Calculations on conduction-band electrons in α-cristobalite SiO2 with r2SCAN+SOC yield a thermopower S with 1e+18 carriers/cm³ at 300 K of -413 μV K⁻¹, a thermopower S with 1e+19 carriers/cm³ at 300 K of -222 μV K⁻¹ and a thermopower S with 1e+20 carriers/cm³ at 300 K of -73 μV K⁻¹.